First-principles data

As1 In3 P2 (space group P3m1, trigonal) was studied in DFT (PBEsol), where its cell volume equals 157.8 Å³, its number of atoms in the cell equals 6 and its volume per atom equals 26.30 Å³.
B6 Cs2 H24 Li1 Y1 (space group Fm-3, cubic) was studied in r2SCAN meta-GGA, where its cell volume equals 1367 Å³ and its number of atoms in the cell equals 136.
O12 Pb1 Sn1 Ti2 W2 (space group C2, monoclinic) was studied in r2SCAN meta-GGA, where its cell volume (Z = 2) equals 443.5 Å³ and its volume per atom equals 12.32 Å³.
Li2Sn2Te3 (space group R-3m) was studied in r2SCANh, where its cell volume (hexagonal axes, Z = 3) equals 601.6 Å³.
Within r2SCAN meta-GGA, B4 Ba2 Rh5 (space group Fmmm, orthorhombic) is found to have a cell volume of 662.2 Å³ and a number of atoms in the cell of 44.
Within HSE06 hybrid DFT, MoIr3 (space group P63/mmc) is found to have a cell volume of 113.7 Å³ and a number of formula units Z of 2.
Se2 V1 (space group R3m, rhombohedral) was studied in HSE06+D3, where its cell volume (hexagonal axes, 9 atoms) equals 183.4 Å³.
Within SevenNet-l3i5 (machine-learned potential), Fe2 Ni3 S2 (space group R-3m, rhombohedral) is found to have a cell volume (hexagonal axes, Z = 3) of 265.4 Å³.
Within r2SCAN meta-GGA, BeCr2S4 (space group Pnma) is found to have a cell volume (28 atoms) of 462.8 Å³.
Within r2SCAN+SOC, Ca1 P1 Pd1 (space group Pmc2₁, orthorhombic) is found to have a cell volume of 237.6 Å³, a number of atoms in the cell of 12 and a volume per atom of 19.80 Å³.
Within MACE-MPA-0 (machine-learned potential), Mg1 Se1 Te2 Zn2 (space group Cm, monoclinic) is found to have a cell volume (24 atoms) of 699.9 Å³.
Within WC, Cu2 Ni1 O2 (space group P-3m1, trigonal) is found to have a cell volume (Z = 1) of 48.28 Å³ and a volume per atom of 9.655 Å³.
Within r2SCAN meta-GGA, HfWMn4 (space group F-43m) is found to have a cell volume (24 atoms) of 309.3 Å³.
Within DFT (PBEsol), Au2ZnSb (space group R3m) is found to have a cell volume (hexagonal axes) of 242.0 Å³, a number of atoms in the cell of 12 and a volume per atom of 20.17 Å³.
Within MACE-MPA-0+D3(BJ) (machine-learned potential), O3 Pb1 Zr1 (space group Amm2, orthorhombic) is found to have a cell volume of 149.6 Å³ and a number of formula units Z of 2.
Br1 Cl3 Fr4 (space group Cmmm, orthorhombic) was studied in r2SCAN+rVV10, where its cell volume equals 729.6 Å³ and its number of formula units Z equals 2.
Within r2SCAN meta-GGA, H1 Lu2 Nb1 O6 (space group Pc, monoclinic) is found to have a cell volume (40 atoms) of 446.0 Å³.
Within SevenNet-0 (machine-learned potential), Ag2 Ba1 P1 Sb1 Sr1 (space group Imm2, orthorhombic) is found to have a cell volume of 680.8 Å³ and a number of formula units Z of 4.
Within r2SCAN meta-GGA, Be1 Te2 Zn1 (space group P-4m2, tetragonal) is found to have a cell volume of 102.1 Å³ and a number of formula units Z of 1.
Within r2SCAN+rVV10, Br6 Ca1 Mn1 (space group C2, monoclinic) is found to have a cell volume (16 atoms) of 482.8 Å³.
Within N12, ZnGaAlSe3Te (space group P1) is found to have a cell volume of 178.1 Å³ and a number of atoms in the cell of 7.
Within DFT (PBEsol), Ba1 Br3 Cs1 (space group Pnma, orthorhombic) is found to have a cell volume of 798.5 Å³, a number of formula units Z of 4 and a volume per atom of 39.92 Å³.
BiOsO4 (space group Pnna) was studied in r2SCAN meta-GGA, where its cell volume (Z = 4) equals 311.5 Å³ and its volume per atom equals 12.98 Å³.
half-Heusler YNiBi was studied in revPBE, where its cell volume (Z = 4) equals 278.0 Å³.
Within rev-vdW-DF2, Bi1 Sb1 Te3 (space group R3m, rhombohedral) is found to have a cell volume (hexagonal axes) of 505.6 Å³ and a number of atoms in the cell of 15.
Within r2SCAN+SOC, C1 N1 Nb4 (space group P-3m1, trigonal) is found to have a cell volume of 83.37 Å³ and a number of formula units Z of 1.
Within r2SCAN meta-GGA, K2HfBr6 (space group C2/m) is found to have a cell volume (Z = 2) of 603.5 Å³.
Ag1 Co1 Ru1 (space group Pmm2, orthorhombic) was studied in DFT (PBEsol), where its cell volume equals 81.40 Å³ and its number of atoms in the cell equals 6.
Y2FeZnC (space group P4/mmm) was studied in PET-OMat-S (machine-learned potential), where its cell volume equals 90.22 Å³, its number of atoms in the cell equals 5 and its volume per atom equals 18.04 Å³.
Br1 O2 U1 (space group Cmcm, orthorhombic) was studied in r2SCAN+D3(BJ), where its cell volume equals 333.0 Å³ and its number of formula units Z equals 4.
Within revTPSS, Co3NiSi8 (space group Pm-3m) is found to have a cell volume of 149.9 Å³ and a number of formula units Z of 1.
Within HSE06 hybrid DFT, As2 Be2 Ca1 (space group P-3m1, trigonal) is found to have a cell volume of 88.05 Å³, a number of atoms in the cell of 5 and a volume per atom of 17.61 Å³.